{"formula": "ScCoSn", "sg": "Pnma", "xc": "r2SCAN", "density of states at the Fermi energy including spin-orbit interaction [per eV per atom]": 0.32}
{"formula": "In4Sn5", "sg": "C2/m", "xc": "r2SCAN", "density of states at the Fermi energy including spin-orbit interaction [per eV per atom]": 0.40}
{"formula": "Mg3Ir3Ga2B", "sg": "P-62m", "xc": "r2SCAN", "density of states at the Fermi energy including spin-orbit interaction [per eV per atom]": 0.32}
{"formula": "YHf2ZrN4", "sg": "Imma", "xc": "r2SCAN", "density of states at the Fermi energy including spin-orbit interaction [per eV per atom]": 0.25, "E_coh with spin-orbit coupling [eV atom⁻¹]": 7.04}
{"formula": "CaTi2Pt2", "sg": "I4/mmm", "xc": "r2SCAN", "density of states at the Fermi energy including spin-orbit interaction [per eV per atom]": 0.53, "E_coh with spin-orbit coupling [eV atom⁻¹]": 5.23}
{"formula": "CaLa3Ir8", "sg": "R3m", "xc": "r2SCAN", "density of states at the Fermi energy including spin-orbit interaction [per eV per atom]": 0.70, "E_coh with spin-orbit coupling [eV atom⁻¹]": 6.11}
{"formula": "CoNiSn2", "sg": "P2/m", "xc": "r2SCAN", "density of states at the Fermi energy including spin-orbit interaction [per eV per atom]": 0.45}
{"formula": "LaRhIr2Al4", "sg": "R-3m", "xc": "r2SCAN", "density of states at the Fermi energy including spin-orbit interaction [per eV per atom]": 0.36, "E_coh with spin-orbit coupling [eV atom⁻¹]": 5.47}
{"formula": "Hf5Ga2C3", "sg": "R-3m", "xc": "r2SCAN", "density of states at the Fermi energy including spin-orbit interaction [per eV per atom]": 0.23}
{"formula": "Hf3Ga2Al4", "sg": "C2/m", "xc": "r2SCAN", "density of states at the Fermi energy including spin-orbit interaction [per eV per atom]": 0.23}
{"formula": "Hg2AuAlSe4", "sg": "I-42m", "xc": "r²SCAN+rVV10", "density of states at the Fermi energy including spin-orbit interaction [per eV per atom]": 0.002}
{"formula": "Sr2Mg12Sn7", "sg": "P-6", "xc": "r2SCAN", "density of states at the Fermi energy including spin-orbit interaction [per eV per atom]": 0.17}
{"formula": "LaPd2BiSb", "sg": "P4/nmm", "xc": "r2SCAN", "density of states at the Fermi energy including spin-orbit interaction [per eV per atom]": 0.49}
{"formula": "Ti6VIr5", "sg": "Immm", "xc": "r2SCAN", "density of states at the Fermi energy including spin-orbit interaction [per eV per atom]": 0.45, "E_coh with spin-orbit coupling [eV atom⁻¹]": 6.24}
{"formula": "HfZrCuZn", "sg": "P4mm", "xc": "r2SCAN", "density of states at the Fermi energy including spin-orbit interaction [per eV per atom]": 0.72, "E_coh with spin-orbit coupling [eV atom⁻¹]": 4.43}
{"formula": "CaPtSi3", "sg": "I4mm", "xc": "r2SCAN", "density of states at the Fermi energy including spin-orbit interaction [per eV per atom]": 0.26, "E_coh with spin-orbit coupling [eV atom⁻¹]": 4.92}
{"formula": "YMg4Au", "sg": "P-62m", "xc": "r2SCAN", "density of states at the Fermi energy including spin-orbit interaction [per eV per atom]": 0.60}
{"formula": "PuTa4S8", "sg": "C2/m", "xc": "r2SCAN", "density of states at the Fermi energy including spin-orbit interaction [per eV per atom]": 0.24}
{"formula": "La2InSn", "sg": "Amm2", "xc": "r2SCAN", "density of states at the Fermi energy including spin-orbit interaction [per eV per atom]": 0.52}
{"formula": "Rh2HfGa", "sg": "I4/mmm", "xc": "r2SCAN", "density of states at the Fermi energy including spin-orbit interaction [per eV per atom]": 0.24}
{"formula": "Ba2PtAg3", "sg": "Fmmm", "xc": "r2SCAN", "density of states at the Fermi energy including spin-orbit interaction [per eV per atom]": 0.37}
{"formula": "TaMnSi", "sg": "Pnma", "xc": "r2SCAN", "density of states at the Fermi energy including spin-orbit interaction [per eV per atom]": 0.25, "E_coh with spin-orbit coupling [eV atom⁻¹]": 5.71}
{"formula": "VPd2Pt8", "sg": "C2/m", "xc": "r2SCAN", "density of states at the Fermi energy including spin-orbit interaction [per eV per atom]": 1.13}
{"formula": "TiTa6Nb", "sg": "Amm2", "xc": "r2SCAN", "density of states at the Fermi energy including spin-orbit interaction [per eV per atom]": 1.40, "E_coh with spin-orbit coupling [eV atom⁻¹]": 6.98}
{"formula": "Ta2CuP", "sg": "P2_1/m", "xc": "r2SCAN", "density of states at the Fermi energy including spin-orbit interaction [per eV per atom]": 0.22, "E_coh with spin-orbit coupling [eV atom⁻¹]": 6.11}
{"formula": "CdPtSbO6", "sg": "P-31c", "xc": "r2SCAN", "density of states at the Fermi energy including spin-orbit interaction [per eV per atom]": 0.59}
{"formula": "Sc12Co6Pt", "sg": "Im-3", "xc": "r2SCAN", "density of states at the Fermi energy including spin-orbit interaction [per eV per atom]": 0.86, "E_coh with spin-orbit coupling [eV atom⁻¹]": 4.52}
{"formula": "InSnF6", "sg": "Fm-3m", "xc": "r2SCAN", "density of states at the Fermi energy including spin-orbit interaction [per eV per atom]": 0.17}
{"formula": "YHfSi", "sg": "P4/nmm", "xc": "r2SCAN", "density of states at the Fermi energy including spin-orbit interaction [per eV per atom]": 0.61, "E_coh with spin-orbit coupling [eV atom⁻¹]": 5.59}
{"formula": "Ca3La2Ir3O14", "sg": "C2/m", "xc": "r2SCAN", "density of states at the Fermi energy including spin-orbit interaction [per eV per atom]": 0.17, "E_coh with spin-orbit coupling [eV atom⁻¹]": 5.55}
{"formula": "Sc3TaNb2C6", "sg": "C2/m", "xc": "r2SCAN", "density of states at the Fermi energy including spin-orbit interaction [per eV per atom]": 0.13, "E_coh with spin-orbit coupling [eV atom⁻¹]": 7.27}
{"formula": "Hf4PtN2", "sg": "Cmcm", "xc": "r2SCAN", "density of states at the Fermi energy including spin-orbit interaction [per eV per atom]": 0.43, "E_coh with spin-orbit coupling [eV atom⁻¹]": 7.03}